Simulation summary

magnesium lead zinc telluride MgPbZn2Te4 [Amm2] by r2SCAN -> unit cell volume (16 atoms) 548.1 Å³
rubidium palladium fluoride Rb2PdF5 [P4/mmm] by r2SCAN -> conventional cell volume 154.3 Å³, number of atoms in the cell 8, volume per atom 19.29 Å³
In4SiGe3O14 [R-3m] by PET-OMat-S (machine-learned potential) -> volume of the unit cell (hexagonal axes) 705.5 Å³, number of formula units Z 3, volume per atom 10.69 Å³
BiVO4 [Cmmm] by PBEsol -> unit cell volume (Z = 2) 152.1 Å³
palladium tin telluride Pd7SnTe2 [I4/mmm] by r2SCAN -> cell volume V 367.8 Å³, number of atoms in the cell 20
marcasite-type iron diselenide by r2SCAN -> volume of the conventional unit cell 98.70 Å³, number of formula units Z 2
hafnium zirconium bismuth antimonide HfZrBiSb [P-3m1] by PET-OMAD-S (machine-learned potential) -> volume of the conventional unit cell (8 atoms) 198.0 Å³
ZrRuAuZn [Pmmm] by r²SCAN+rVV10 -> unit-cell volume 64.42 Å³, number of atoms in the cell 4